First-principles data

Formula	Space group	Case	Theory	Remark	Result	experiment
W2MoCr	P4/mmm	-	DFT (r2SCAN)	-	energy above hull (E_hull) 109 meV atom⁻¹; cohesive energy (E_coh) 6.16 eV atom⁻¹; N(EF) 0.51 per eV per atom; band-structure Sommerfeld coefficient γ_band 4.84 mJ/(mol K²); ρ 14.51 g/cm^3; ΔEf with SOC 0.112 eV atom⁻¹	-
AlIrTi	P-62m	-	DFT (r2SCAN)	-	energy above hull (E_hull) 17 meV atom⁻¹; cohesive energy (E_coh) 6.08 eV atom⁻¹; N(EF) 0.18 per eV per atom; band-structure Sommerfeld coefficient γ_band 1.29 mJ/(mol K²); ρ 9.80 g/cm^3; ΔEf with SOC -0.944 eV atom⁻¹	-
DyNa3Cl6	P2_1/c	-	r²SCAN+rVV10	-	isochoric molar heat capacity at 50 K 95 J/(mol K); isochoric molar heat capacity at 100 K 174 J/(mol K); isochoric molar heat capacity at 200 K 225 J/(mol K); isochoric molar heat capacity at 298 K 238 J/(mol K); isochoric molar heat capacity at 600 K 246 J/(mol K); isochoric molar heat capacity at 1000 K 248 J/(mol K)	-
PtCa3Ba	P-1	-	r²SCAN+rVV10	-	energy above hull (E_hull) 52 meV atom⁻¹; cohesive energy (E_coh) 3.44 eV atom⁻¹; N(EF) 0.69 per eV per atom; band-structure Sommerfeld coefficient γ_band 8.15 mJ/(mol K²); ρ 3.73 g/cm^3; ΔEf with SOC -0.414 eV atom⁻¹	-
GaPd2Ba6	Fmmm	-	r²SCAN+rVV10	-	energy above hull (E_hull) 51 meV atom⁻¹; cohesive energy (E_coh) 3.15 eV atom⁻¹; N(EF) 0.63 per eV per atom; band-structure Sommerfeld coefficient γ_band 13.41 mJ/(mol K²); ρ 5.08 g/cm^3	-
IrSr2Ge2	C2/m	-	DFT (r2SCAN)	-	energy above hull (E_hull) 49 meV atom⁻¹; cohesive energy (E_coh) 4.35 eV atom⁻¹; N(EF) 0.51 per eV per atom; band-structure Sommerfeld coefficient γ_band 6.00 mJ/(mol K²); ρ 6.83 g/cm^3; ΔEf with SOC -0.650 eV atom⁻¹	-
NbZnAl	Amm2	-	DFT (r2SCAN)	-	energy above hull (E_hull) 8 meV atom⁻¹; cohesive energy (E_coh) 4.23 eV atom⁻¹; N(EF) 0.22 per eV per atom; band-structure Sommerfeld coefficient γ_band 1.56 mJ/(mol K²); ρ 6.76 g/cm^3	-
Ti5VC6	C2/m	-	DFT (r2SCAN)	-	energy above hull (E_hull) 6 meV atom⁻¹; cohesive energy (E_coh) 7.06 eV atom⁻¹; N(EF) 0.22 per eV per atom; band-structure Sommerfeld coefficient γ_band 6.4 mJ/(mol K²); ρ 5.07 g/cm^3	-
Au2VTa5	P-4m2	-	PBEsol+DMFT	-	γ 61.856 mJ/(mol K²)	-
AlZn3Pd3	R-3m	-	DFT (r2SCAN)	-	energy above hull (E_hull) 83 meV atom⁻¹; cohesive energy (E_coh) 3.45 eV atom⁻¹; N(EF) 0.27 per eV per atom; band-structure Sommerfeld coefficient γ_band 4.48 mJ/(mol K²); ρ 8.37 g/cm^3	-
ZrHfP	Pnma	-	DFT (r2SCAN)	-	energy above hull (E_hull) 12 meV atom⁻¹; cohesive energy (E_coh) 6.29 eV atom⁻¹; N(EF) 0.59 per eV per atom; band-structure Sommerfeld coefficient γ_band 4.17 mJ/(mol K²); ρ 9.03 g/cm^3; ΔEf with SOC -1.143 eV atom⁻¹	-
Y5Ge4	Cmce	-	DFT (r2SCAN)	-	energy above hull (E_hull) 10 meV atom⁻¹; cohesive energy (E_coh) 5.01 eV atom⁻¹; N(EF) 0.43 per eV per atom; band-structure Sommerfeld coefficient γ_band 9.09 mJ/(mol K²); ρ 5.57 g/cm^3	-
hcp Rh	-	-	DFT (r2SCAN)	-	energy above hull (E_hull) 46 meV atom⁻¹; cohesive energy (E_coh) 5.39 eV atom⁻¹; N(EF) 1.57 per eV per atom; band-structure Sommerfeld coefficient γ_band 3.70 mJ/(mol K²); ρ 12.42 g/cm^3	Rh (Fm-3m): cohesive energy = 138 kcal/mol, or 5.98 eV per atom (heat of atomization), density = 12.41 g/cm³ (wrought metal); Rh (fcc, Fm-3m): Sommerfeld coefficient = 4.9 mJ/(mol K²)
Sc2La3Ge3	P6_3/mcm	-	DFT (r2SCAN)	-	energy above hull (E_hull) 114 meV atom⁻¹; cohesive energy (E_coh) 4.72 eV atom⁻¹; N(EF) 0.60 per eV per atom; band-structure Sommerfeld coefficient γ_band 11.44 mJ/(mol K²); ρ 5.71 g/cm^3	-
Tb2OSeF2	P6_3/m	-	DFT (r2SCAN)	-	isochoric molar heat capacity at 50 K 30.0 J/(mol K); isochoric molar heat capacity at 100 K 72.0 J/(mol K); isochoric molar heat capacity at 200 K 115.2 J/(mol K); isochoric molar heat capacity at 298 K 131.4 J/(mol K); isochoric molar heat capacity at 600 K 144.6 J/(mol K); isochoric molar heat capacity at 1000 K 147.6 J/(mol K)	-
ScNi3Zn2	P6/mmm	-	DFT (r2SCAN)	-	energy above hull (E_hull) 83 meV atom⁻¹; cohesive energy (E_coh) 3.79 eV atom⁻¹; N(EF) 0.58 per eV per atom; band-structure Sommerfeld coefficient γ_band 8.22 mJ/(mol K²); ρ 7.16 g/cm^3	-
Nb2W4Mo3	P-3m1	-	DFT (r2SCAN)	-	energy above hull (E_hull) 41 meV atom⁻¹; cohesive energy (E_coh) 6.89 eV atom⁻¹; N(EF) 0.43 per eV per atom; band-structure Sommerfeld coefficient γ_band 9.09 mJ/(mol K²); ρ 13.77 g/cm^3; ΔEf with SOC -0.037 eV atom⁻¹	-
GaIn3IrCa	Pmma	-	DFT (r2SCAN)	-	energy above hull (E_hull) 49 meV atom⁻¹; cohesive energy (E_coh) 3.67 eV atom⁻¹; N(EF) 0.19 per eV per atom; band-structure Sommerfeld coefficient γ_band 2.76 mJ/(mol K²); ρ 8.08 g/cm^3; ΔEf with SOC -0.456 eV atom⁻¹	-
Nb4Ti5Al2Li4O25	P1	-	r²SCAN, harmonic	-	r2SCAN first phonon gap ω_top/ω_bottom (no gap = 1) 1; ZPVE (r²SCAN) 75.8 meV atom⁻¹; lattice vibrational entropy (r2SCAN, T = 298 K) 644 J/(mol K)	-
BiCrSnO6	P42nm	-	r²SCAN+U	-	isochoric molar heat capacity at 50 K 20.7 J/(mol K); isochoric molar heat capacity at 100 K 63.9 J/(mol K); isochoric molar heat capacity at 200 K 130.5 J/(mol K); isochoric molar heat capacity at 298 K 168.3 J/(mol K); isochoric molar heat capacity at 600 K 207.0 J/(mol K); isochoric molar heat capacity at 1000 K 217.8 J/(mol K)	-
NiAg	Pm-3m	-	PBEsol+DMFT	-	γ 28.02 mJ/(mol K²)	-
GaRhMg2Sr	P4/mmm	-	DFT (r2SCAN)	-	energy above hull (E_hull) 61 meV atom⁻¹; cohesive energy (E_coh) 3.10 eV atom⁻¹; N(EF) 0.46 per eV per atom; band-structure Sommerfeld coefficient γ_band 5.35 mJ/(mol K²); ρ 4.28 g/cm^3	-
InAuPt2	Cmmm	-	DFT (r2SCAN)	-	energy above hull (E_hull) 87 meV atom⁻¹; cohesive energy (E_coh) 4.60 eV atom⁻¹; N(EF) 0.29 per eV per atom; band-structure Sommerfeld coefficient γ_band 2.72 mJ/(mol K²); ρ 17.27 g/cm^3; ΔEf with SOC -0.275 eV atom⁻¹	-
BiAgPd14	P4/mmm	-	DFT (r2SCAN)	-	energy above hull (E_hull) 9 meV atom⁻¹; cohesive energy (E_coh) 3.99 eV atom⁻¹; N(EF) 1.19 per eV per atom; band-structure Sommerfeld coefficient γ_band 45.0 mJ/(mol K²); ρ 12.05 g/cm^3; ΔEf with SOC -0.062 eV atom⁻¹	-
YOF	C2/c	-	r²SCAN, harmonic, at constant volume	-	CV(298 K) from r2SCAN harmonic phonons 61.8 J/(mol K)	-
SrAg4Ge2	Cmmm	-	DFT (r2SCAN)	-	energy above hull (E_hull) 35 meV atom⁻¹; cohesive energy (E_coh) 3.23 eV atom⁻¹; N(EF) 0.33 per eV per atom; band-structure Sommerfeld coefficient γ_band 5.46 mJ/(mol K²); ρ 7.74 g/cm^3	-
RhLa	P2_1/m	-	PBEsol+DMFT	-	γ 1.614 mJ/(mol K²)	-
AgSb3	R-3m	-	r²SCAN+rVV10	-	energy above hull (E_hull) 110 meV atom⁻¹; cohesive energy (E_coh) 2.78 eV atom⁻¹; N(EF) 0.48 per eV per atom; band-structure Sommerfeld coefficient γ_band 4.52 mJ/(mol K²); ρ 7.59 g/cm^3; ΔEf with SOC 0.110 eV atom⁻¹	-
PdNF	P-1	-	r²SCAN+rVV10	-	energy above hull (E_hull) 111 meV atom⁻¹; cohesive energy (E_coh) 3.99 eV atom⁻¹; N(EF) 0.29 per eV per atom; band-structure Sommerfeld coefficient γ_band 2.04 mJ/(mol K²); ρ 5.68 g/cm^3	-
(10-10) Ni2YMgSi2 surface	P-3m1	thickness t = 7.0 Å	PBEsol+DMFT	-	γ 8.400 mJ/(mol K²)	-
a-Zn17.4Sn15In8.1O59.5	-	-	r²SCAN+rVV10	a learned potential made the glass	vibrational contribution to the entropy at room temperature 2.60 k_B per atom; phonon zero-point energy 62.8 meV atom⁻¹	-
Y3GdO6	C2	-	DFT (r2SCAN)	-	isochoric molar heat capacity at 50 K 27 J/(mol K); isochoric molar heat capacity at 100 K 82 J/(mol K); isochoric molar heat capacity at 200 K 165 J/(mol K); isochoric molar heat capacity at 298 K 203 J/(mol K); isochoric molar heat capacity at 600 K 236 J/(mol K); isochoric molar heat capacity at 1000 K 244 J/(mol K)	-